First-principles data

GeSbAsSe5 (space group R3m); r2SCAN+rVV10; density 5.74 g/cm³; energy above competing phases 97 meV/atom; cohesive energy 3.08 eV/atom; states at Fermi level 0.49 per eV per atom
BaAuCdGe2 (space group I-4m2, tetragonal); r2SCAN meta-GGA; density 8.309 g/cm³; mean distance to the nearest neighbour 2.826 Å; lattice constant a 4.620 Å; lattice constant c 11.09 Å; mean distance from the Cd site to its 4 nearest neighbours 2.750 Å
Pu4MnFe3Si4 (space group P-42m, tetragonal); r2SCAN meta-GGA; density 10.20 g/cm³; energy above competing phases 56 meV/atom; cohesive energy 4.49 eV/atom; states at Fermi level 0.79 per eV per atom
Zr6PdZn (space group I4/mmm, tetragonal); r2SCAN meta-GGA; density 7.14 g/cm³; energy above competing phases 31 meV/atom; cohesive energy 5.20 eV/atom; states at Fermi level 0.59 per eV per atom